{"formula": "CaLu2O4", "sg": "No. 62", "case": "conduction electrons", "xc": "r²SCAN + spin-orbit coupling", "S at carrier concentration 1e+18 cm⁻³ and T = 600 K [μV K⁻¹]": -565, "S at carrier concentration 1e+19 cm⁻³ and T = 600 K [μV K⁻¹]": -368, "S at carrier concentration 1e+20 cm⁻³ and T = 600 K [μV K⁻¹]": -181, "S at carrier concentration 1e+21 cm⁻³ and T = 600 K [μV K⁻¹]": -49}
{"formula": "ZrPdSi", "sg": "No. 62", "case": "holes", "xc": "HSE06 + spin-orbit coupling", "S at carrier concentration 1e+18 cm⁻³ and T = 600 K [μV K⁻¹]": -9, "S at carrier concentration 1e+19 cm⁻³ and T = 600 K [μV K⁻¹]": -7, "S at carrier concentration 1e+20 cm⁻³ and T = 600 K [μV K⁻¹]": 8, "S at carrier concentration 1e+21 cm⁻³ and T = 600 K [μV K⁻¹]": 64}
{"formula": "LaMoN3", "sg": "No. 15", "case": "conduction electrons", "xc": "r²SCAN + spin-orbit coupling", "S at carrier concentration 1e+18 cm⁻³ and T = 600 K [μV K⁻¹]": -757, "S at carrier concentration 1e+19 cm⁻³ and T = 600 K [μV K⁻¹]": -559, "S at carrier concentration 1e+20 cm⁻³ and T = 600 K [μV K⁻¹]": -360, "S at carrier concentration 1e+21 cm⁻³ and T = 600 K [μV K⁻¹]": -164}
{"formula": "beta-SrCN2", "case": "conduction electrons", "xc": "r²SCAN + spin-orbit coupling", "S at carrier concentration 1e+18 cm⁻³ and T = 600 K [μV K⁻¹]": -515, "S at carrier concentration 1e+19 cm⁻³ and T = 600 K [μV K⁻¹]": -319, "S at carrier concentration 1e+20 cm⁻³ and T = 600 K [μV K⁻¹]": -140}
{"formula": "ordered Hf0.875Zr0.125O2", "sg": "No. 1", "case": "holes", "xc": "HSE06 + spin-orbit coupling", "S at carrier concentration 1e+18 cm⁻³ and T = 600 K [μV K⁻¹]": 753, "S at carrier concentration 1e+19 cm⁻³ and T = 600 K [μV K⁻¹]": 555, "S at carrier concentration 1e+20 cm⁻³ and T = 600 K [μV K⁻¹]": 360, "S at carrier concentration 1e+21 cm⁻³ and T = 600 K [μV K⁻¹]": 180}
{"formula": "Ti2ReB2", "sg": "P4/mbm", "case": "holes", "xc": "r²SCAN + spin-orbit coupling", "remark": "The undoped crystal's own electrons and holes change the coefficient by 10 μV/K or more up to 10²¹ per cm³ at 300 K, up to 10²¹ at 600 K and up to 10²¹ at 900 K, and the second set's often at heavier doping and lower temperature too. Those values hang on the overlap, and on giving electrons and holes the same relaxation time. r2SCAN can close a real gap. HSE06 gives these bands no gap", "S at carrier concentration 1e+18 cm⁻³ and T = 600 K [μV K⁻¹]": 6, "S at carrier concentration 1e+19 cm⁻³ and T = 600 K [μV K⁻¹]": 6, "S at carrier concentration 1e+20 cm⁻³ and T = 600 K [μV K⁻¹]": 6, "S at carrier concentration 1e+21 cm⁻³ and T = 600 K [μV K⁻¹]": 9}
{"formula": "rock-salt GaN", "sg": "Fm-3m", "case": "holes", "xc": "HSE06 + spin-orbit coupling", "S at carrier concentration 1e+18 cm⁻³ and T = 600 K [μV K⁻¹]": 808, "S at carrier concentration 1e+19 cm⁻³ and T = 600 K [μV K⁻¹]": 610, "S at carrier concentration 1e+20 cm⁻³ and T = 600 K [μV K⁻¹]": 412, "S at carrier concentration 1e+21 cm⁻³ and T = 600 K [μV K⁻¹]": 221}
{"formula": "Ga2Si2O7", "sg": "No. 14", "case": "conduction electrons", "xc": "HSE06 + spin-orbit coupling", "S at carrier concentration 1e+18 cm⁻³ and T = 600 K [μV K⁻¹]": -466, "S at carrier concentration 1e+19 cm⁻³ and T = 600 K [μV K⁻¹]": -272, "S at carrier concentration 1e+20 cm⁻³ and T = 600 K [μV K⁻¹]": -105}
{"formula": "zinc-blende MgTe", "case": "holes", "xc": "HSE06 + spin-orbit coupling", "S at carrier concentration 1e+18 cm⁻³ and T = 600 K [μV K⁻¹]": 640, "S at carrier concentration 1e+19 cm⁻³ and T = 600 K [μV K⁻¹]": 442, "S at carrier concentration 1e+20 cm⁻³ and T = 600 K [μV K⁻¹]": 250, "S at carrier concentration 1e+21 cm⁻³ and T = 600 K [μV K⁻¹]": 99}
{"formula": "Li8TaNb7O24", "sg": "R3", "case": "electrons", "xc": "HSE06 + spin-orbit coupling", "S at carrier concentration 1e+18 cm⁻³ and T = 600 K [μV K⁻¹]": -806, "S at carrier concentration 1e+19 cm⁻³ and T = 600 K [μV K⁻¹]": -608, "S at carrier concentration 1e+20 cm⁻³ and T = 600 K [μV K⁻¹]": -410, "S at carrier concentration 1e+21 cm⁻³ and T = 600 K [μV K⁻¹]": -218}
{"formula": "SrP3", "sg": "No. 12", "case": "conduction electrons", "xc": "HSE06 + spin-orbit coupling", "S at carrier concentration 1e+18 cm⁻³ and T = 600 K [μV K⁻¹]": -551, "S at carrier concentration 1e+19 cm⁻³ and T = 600 K [μV K⁻¹]": -356, "S at carrier concentration 1e+20 cm⁻³ and T = 600 K [μV K⁻¹]": -181, "S at carrier concentration 1e+21 cm⁻³ and T = 600 K [μV K⁻¹]": -51}
{"formula": "YGeF7", "sg": "P21", "case": "electrons", "xc": "r²SCAN + spin-orbit coupling", "S at carrier concentration 1e+18 cm⁻³ and T = 600 K [μV K⁻¹]": -557, "S at carrier concentration 1e+19 cm⁻³ and T = 600 K [μV K⁻¹]": -360, "S at carrier concentration 1e+20 cm⁻³ and T = 600 K [μV K⁻¹]": -175, "S at carrier concentration 1e+21 cm⁻³ and T = 600 K [μV K⁻¹]": -42}
{"formula": "Ta3O7F", "sg": "No. 65", "case": "holes", "xc": "r²SCAN + spin-orbit coupling", "S at carrier concentration 1e+18 cm⁻³ and T = 600 K [μV K⁻¹]": 762, "S at carrier concentration 1e+19 cm⁻³ and T = 600 K [μV K⁻¹]": 563, "S at carrier concentration 1e+20 cm⁻³ and T = 600 K [μV K⁻¹]": 365, "S at carrier concentration 1e+21 cm⁻³ and T = 600 K [μV K⁻¹]": 171}
{"formula": "thortveitite-type In2Ge2O7", "sg": "No. 12", "case": "holes", "xc": "HSE06 + spin-orbit coupling", "S at carrier concentration 1e+18 cm⁻³ and T = 600 K [μV K⁻¹]": 803, "S at carrier concentration 1e+19 cm⁻³ and T = 600 K [μV K⁻¹]": 604, "S at carrier concentration 1e+20 cm⁻³ and T = 600 K [μV K⁻¹]": 407, "S at carrier concentration 1e+21 cm⁻³ and T = 600 K [μV K⁻¹]": 216}
{"formula": "BiAsTe3", "sg": "No. 11", "case": "holes", "xc": "HSE06 + spin-orbit coupling", "S at carrier concentration 1e+18 cm⁻³ and T = 600 K [μV K⁻¹]": -21, "S at carrier concentration 1e+19 cm⁻³ and T = 600 K [μV K⁻¹]": 349, "S at carrier concentration 1e+20 cm⁻³ and T = 600 K [μV K⁻¹]": 276, "S at carrier concentration 1e+21 cm⁻³ and T = 600 K [μV K⁻¹]": 101}
{"formula": "K2PdF4", "sg": "No. 12", "case": "conduction electrons", "xc": "r²SCAN + spin-orbit coupling", "remark": "The electrons are so heavy that they may hop rather than move in bands, which the calculation assumes", "S at carrier concentration 1e+18 cm⁻³ and T = 600 K [μV K⁻¹]": -822, "S at carrier concentration 1e+19 cm⁻³ and T = 600 K [μV K⁻¹]": -623, "S at carrier concentration 1e+20 cm⁻³ and T = 600 K [μV K⁻¹]": -424, "S at carrier concentration 1e+21 cm⁻³ and T = 600 K [μV K⁻¹]": -223}